First-principles data

Task: estimate the r2SCAN+rVV10 result for hexagonal Bi2Ge2Te5 [P-3m1].
Answer: bulk modulus K 31 GPa

Task: estimate the r2SCAN result for the Cs$_{2}$SnBrI$_{3}$ (100) surface [Immm, no. 71] (14.4 Å film).
Answer: surface electron affinity χ 3.15 eV

Task: estimate the r2SCAN result for Mg$_{2}$MnN$_{3}$ [Cmc2$_{1}$, no. 36].
Answer: electron effective mass along [001] 0.78 m0, effective mass of electrons along the crystallographic a axis 3.7 m0 and electron effective mass along the b axis 7.7 m0

Task: estimate the r2SCAN result for BaRhZnIn [R3m].
Answer: nearest-neighbour Rh–Zn distance 2.56 Å, nearest-neighbour Rh–In distance 2.79 Å and nearest-neighbour Ba–Zn distance 3.50 Å

Task: estimate the r2SCAN result for Sr2Np2N5 [Ima2].
Answer: formation enthalpy -1.31 eV atom⁻¹

Q: What does r2SCAN+rVV10 give for K$_{2}$AgAuCl$_{6}$ [C2/m, no. 12]?
A: The VB1–VB2 splitting is 1.18 eV.

Task: estimate the r2SCAN+rVV10 result for PdPaI$_{6}$ [C2/m, no. 12].
Answer: number of 4d electrons per palladium atom in filled states 9.2, Pd 4d-band center vs. VBM (occupied states) -1.88 eV, number of 6d electrons per protactinium atom in filled states 2.8, number of 5f electrons per protactinium atom in filled states 1.7, Pa 5f-band center vs. VBM (occupied states) -1.66 eV and number of 5p electrons per iodine atom in filled states 5.1

Q: What does r2SCAN give for Y$_{3}$PtAl$_{3}$Si$_{2}$ [P-62m, no. 189]?
A: The number of 3p electrons per silicon atom in filled states is 3.0 and the E$_{F}$-referenced center of mass of the occupied Si 3p partial DOS is -3.17 eV.

Task: estimate the r2SCAN result for MgPdIn$_{4}$ [I4/mcm, no. 140].
Answer: average Mg Bader charge 1.52 e, average Pd Bader charge -1.27 e and average In Bader charge -0.06 e

Task: estimate the r2SCAN+rVV10 result for NiCu$_{4}$P$_{2}$ [I4/m, no. 87].
Answer: formation enthalpy -0.06 eV atom⁻¹

Q: What does r2SCAN give for Lu6Si4O17 [P2/c]?
A: The shear modulus is 63.3 GPa, the elastic modulus is 164 GPa, the Poisson's ratio is 0.29, the calculated density is 6.94 g/cm³, the inverse volume compressibility is 130 GPa and the elastic anisotropy index Aᵁ is 0.67.

Q: What does r2SCAN give for HfZr$_{2}$CoRh$_{2}$Al$_{3}$ [Amm2, no. 38]?
A: The Hf 5d partial density of states at the Fermi level per eV per Hf atom is 0.52, the Zr 4d partial density of states at the Fermi level per eV per Zr atom is 0.58, the Co 3d partial density of states at the Fermi level per eV per Co atom is 0.82, the Rh 4d partial density of states at the Fermi level per eV per Rh atom is 0.28 and the Al 3p partial density of states at the Fermi level per eV per Al atom is 0.36.